Within HSE06 + spin-orbit coupling, conduction-band electrons in orthorhombic Bi2OS2 (space group Cmc2_1, no. 36) is found to have a S at carrier concentration 1e+18 cm⁻³ and T = 300 K of -364 μV K⁻¹, a S at carrier concentration 1e+19 cm⁻³ and T = 300 K of -180 μV K⁻¹, a S at carrier concentration 1e+20 cm⁻³ and T = 300 K of -54 μV K⁻¹ and a S at carrier concentration 1e+21 cm⁻³ and T = 300 K of -38 μV K⁻¹. Within HSE06 + spin-orbit coupling, holes in the valence band of monoclinic bismuth tungsten oxide (Bi2WO6) (space group C2/m, no. 12) is found to have a S at carrier concentration 1e+18 cm⁻³ and T = 300 K of 682 μV K⁻¹, a S at carrier concentration 1e+19 cm⁻³ and T = 300 K of 483 μV K⁻¹, a S at carrier concentration 1e+20 cm⁻³ and T = 300 K of 284 μV K⁻¹ and a S at carrier concentration 1e+21 cm⁻³ and T = 300 K of 86 μV K⁻¹.